DFT results

Mn2(SO4)3 (R-3) was studied in r2SCAN+U, where its energy separation to the next valence band of the same spin equals 0.00 eV.
Within HSEsol, a nanosheet of MoSeTe (#58) (3 layers) is found to have a computed VBM–CBM gap of 1.4 eV.
the (100) GaB2P3 surface (#44) (5.1 Å film) was studied in r2SCAN+SOC, where its surface ionisation energy equals 5.8 eV.
Sc6SbAs2Te3 (#12) was studied in DFT-r2SCAN, where its unscreened free-carrier plasma energy ħω_p equals 2.67 eV, its lowest bare plasma energy over all polarisations equals 2.06 eV, its lowest plasmon energy ħω_pl equals 16.65 eV, its solar absorptivity of the opaque material equals 61 %, its visible light transmission (VLT) through a 10 nm film equals 44 % and its energy width ΔE of the hyperbolic window equals 0.22 eV.
An O self-interstitial in Ba7Zr(BO3)6 (#148) was studied in r2SCAN with HSE06 band edges (remark: further charges may be stable), where its trap level Et − Ev (+/0) equals 0.81 eV and its trap depth Ec − Et (+/0) equals 4.93 eV.
the (10-10) ScHfP2 surface (#166) (10.6 Å film) was studied in optPBE-vdW, where its density of states within about 0.2 eV of the Fermi energy equals 0.524 states/eV per atom.
Within DFT-r2SCAN, TiPN3 (#15) (remark: has imaginary modes) is found to have an electronic part of the relative permittivity (εel) of 9.57, a refractive index n of 3.09, a Δn of 0.359, a sub-bandgap reflectance of 0.262, an electronic polarisability of 8.69 Å³ per formula unit and a wavenumber of the highest-lying longitudinal polar phonon of 1075 cm^-1.
K3NaTh2O6 (C2/c) was studied in DFT-HSE06, where its computed smallest direct gap equals 5.26 eV, its computed electronic band gap Eg with SOC included equals 5.02 eV and its computed lowest direct bandgap including spin-orbit interaction equals 5.02 eV.
Si on the O site in rutile TiO2 (#136) was studied in r2SCAN with HSE06 band edges (remark: further charges may be stable), where its zero-phonon line (ZPL) for hole capture at q = +3 equals 3.23 eV, its reorganization energy for hole capture by the q = +3 defect equals 0.61 eV, its mean phonon energy Eph for capture of a hole by the +3 charge state equals 85 meV, its lower bound on the HR factor for hole capture at charge +3 equals 7.1, its classical barrier for nonradiative hole capture in charge state +3 equals 2.81 eV and its PL peak position for radiative hole capture by the +3 charge state equals 2.62 eV.
Within r2SCAN+rVV10, the (0001) BiSb3Te6 surface (#160) (outermost layer Te, subsurface Sb, Te, Sb, Te, Te and Bi, from the bulk band edges) is found to have a surface ionisation energy of 4.8 eV.
Hf3Ga3Al2 (Cmcm) was studied in DFT-r2SCAN, where its optical absorption per unit volume of a small spherical particle in water between 400 and 700 nm equals 12 μm²/μm³ and its optical absorption per unit volume of a small spherical particle in water between 700 and 1350 nm equals 4.7 μm²/μm³.
L12 ScAl3 was studied in DFT-r2SCAN, where its electric field gradient (EFG) Vzz at scandium nuclei equals 0.00 ×10²¹ V/m², its electric field gradient (EFG) Vzz at aluminum nuclei equals 1.83 ×10²¹ V/m², its Al quadrupolar asymmetry parameter ηQ equals 0.00, its unsigned quadrupole coupling constant (QCC) of Al equals 6.50 MHz and its highest pure quadrupole resonance frequency of aluminum equals 1.95 MHz.
Within r2SCAN+rVV10, NaLaSn2Se4 (P2/m) is found to have a ΔE(VB1–VB2) of 0.68 eV.
Within r2SCAN and r2SCAN+rVV10, As2Se2S (C2/m) is found to have an electronic part of the relative permittivity (εel) of 14.4, an ionic dielectric constant of 59.6, a refractive index n of 3.80, a Δn of 1.295, a sub-bandgap reflectance of 0.340 and an electronic polarisability of 23.1 Å³ per formula unit. In experiments on As2Se2S (amorphous), the refractive index is 2.7 (at 1550 nm).
Within DFT-r2SCAN, Sc5NbGa6 (C2/m) is found to have a resistivity–mean free path product along the worst axis of 33.5 ×10⁻¹⁶ Ω m².
Hf5GaSn3 (#193) was studied in DFT-r2SCAN, where its single-axis rms displacement u_rms (Hf, 298 K) equals 0.072 Å, its single-axis rms displacement u_rms (Ga, 298 K) equals 0.075 Å and its single-axis rms displacement u_rms (Sn, 298 K) equals 0.073 Å.
Ba2NiZn6 (#164) was studied in DFT-r2SCAN, where its mean atoms-in-molecules (AIM) basin volume for Ba equals 28.5 Å^3, its mean atoms-in-molecules (AIM) basin volume for Ni equals 17.9 Å^3 and its mean atoms-in-molecules (AIM) basin volume for Zn equals 22.7 Å^3.
Within DFT-r2SCAN, the O 1s XPS peak of delafossite AgInO2 (reference: IrO2, in space group 136) is found to have a BE relative to the VBM of 528.89 eV, a ΔBE of -1.11 eV, an initial-state term of the binding energy shift ΔEB of -2.15 eV and a final-state contribution to the CLS of 1.04 eV.
Within DFT-PBEsol, Sn3SbO4F3 (#146) is found to have a mh* (harmonic average over directions) of 1.989 m₀, a Voigt–Reuss–Hill shear modulus of 6.74 GPa, a VRH Young's modulus of 17.81 GPa, an elastic modulus C11 of 21.48 GPa and an elastic modulus C12 of 5.89 GPa.
Within DFT-r2SCAN, BaAu3In2 (#63) is found to have a Ba 5d partial density of states at the Fermi level per eV per Ba atom of 0.62, an Au 5d partial density of states at the Fermi level per eV per Au atom of 0.093, an In 5s partial density of states at the Fermi level per eV per In atom of 0.071 and an In 5p partial density of states at the Fermi level per eV per In atom of 0.67.
Within DFT-HSE06, InMnVH6 (#149) (remark: doubtful: it includes the strain energy of another functional's geometry) is found to have an E_form of 0.2 eV atom⁻¹.
Within DFT-r2SCAN, the (041) TlFe2S2 surface (#63) (outermost layer half a plane of Tl, subsurface S) is found to have an averaged surface energy E_surf of 0.52 J m⁻² and an isotropic part of the mean tensile surface stress of 0.4 N/m.
Within DFT-PBEsol, RaCd2P2 (P-3m1) is found to have a mh* (harmonic average over directions) of 0.138 m₀, a Voigt–Reuss–Hill shear modulus of 33.17 GPa, a VRH Young's modulus of 83.22 GPa, an elastic modulus C11 of 104.9 GPa and an elastic modulus C12 of 31.42 GPa.
Ba2Ir3O9 (#197) was studied in DFT-r2SCAN, where its E_form equals -1.6 eV atom⁻¹.